| formula | space group | case | method | remark | result |
|---|---|---|---|---|---|
| AgIr(SO4)2 | C2/m | Ag vacancy, in the growth that favours it most | r²SCAN with HSE06 band edges | further charges may be stable | defect formation energy E^f for a mid-gap Fermi level -0.72 eV |
| tetragonal HgP₂ | P4₃2₁2, tetragonal | antimony atom occupying a phosphorus lattice site (next to 2 P), substituted fraction x = 1/32 | HSE06 hybrid DFT | - | ΔE_sub 0.6 eV |
| tetragonal Ba₈Ca(100) surface | I4/mmm, tetragonal | 12.8-Å-thick slab | r2SCAN meta-GGA | - | WF 2.3 eV |
| Pt substituting for Co at the CoSi₂(001)/Si₀.₅Ge₀.₅(001) interface | - | 1.62 x 10^14 cm^-2 | r2SCAN meta-GGA | the contact is strongly strained; an idealized interface; this method failed its lab check | energy at the Si site in bulk Si₀.₅Ge₀.₅ relative to the main interface site 1.91 eV; energy at the Ge site in bulk Si₀.₅Ge₀.₅ relative to the main interface site 1.87 eV; ΔE (interface interstitial minus main interface site) 0.16 eV; energy to move the dopant from the main interface site to the Co site in the third atomic layer of CoSi₂ 0.00 eV; energy at the Co site in bulk CoSi₂ relative to the main interface site -0.21 eV |
| Ni5O8 | R-3m | - | r²SCAN+U | without scattering by spins | lattice thermal conductivity along the a axis at 300 K from the Boltzmann transport equation with r2SCAN+U 38.62 W m⁻¹ K⁻¹; lattice thermal conductivity along the b axis at 300 K (BTE, r2SCAN+U) 38.62 W m⁻¹ K⁻¹; r²SCAN+U Boltzmann transport lattice thermal conductivity κ_lat along [001] at 300 K 12.83 W m⁻¹ K⁻¹; lattice thermal conductivity along the most conductive direction at 300 K (BTE, r2SCAN+U) 38.62 W m⁻¹ K⁻¹; average lattice thermal conductivity of the isotopically pure crystal at 300 K (BTE, r2SCAN+U) 31.13 W m⁻¹ K⁻¹ |
| trigonal CdZn₂Te₃ | P31m, trigonal | - | DFT-LDA | - | CBM effective mass 0.08 m₀ |
| Ag3ReCl7 | Cm | - | r²SCAN+rVV10 | - | m_e* at 20° from the ab-plane normal 1.3 m₀; electron effective mass along [010] 4.1 m₀; conduction-band effective mass at 20° from the a axis 6.0 m₀ |
| Pd7Li | Fm-3m | on the lattice of Pd7Ni | MACE-MPA-0 (machine-learned potential) | - | lowest ω_opt(Γ) (< 0 if imaginary) 76.70 cm-1 |
| rhombohedral ScCu₄Zn₂Al | R3̄m, rhombohedral | - | r2SCAN meta-GGA | - | worst-axis resistivity scaling figure of merit ρ_0 × λ 11.3 ×10⁻¹⁶ Ω m² |
| trigonal SrInP | P3m1, trigonal | - | WC | - | lowest ω_opt(Γ) (< 0 if imaginary) 106.1 cm-1 |
| tetragonal Nb₄CoSi | P4/mcc, tetragonal | - | r²SCAN with the coupling to phonons | - | Sommerfeld coefficient γ (r2SCAN, SOC-corrected where applicable) 23.06 mJ/(mol K²) |
| Ba2Ge2Se5 | Pnma | at 600 K | r²SCAN+rVV10 | - | a-axis phonon thermal conductivity κ_ph 0.58 W m⁻¹ K⁻¹; κ_L,b 0.52 W m⁻¹ K⁻¹; κ_L,c 0.56 W m⁻¹ K⁻¹ |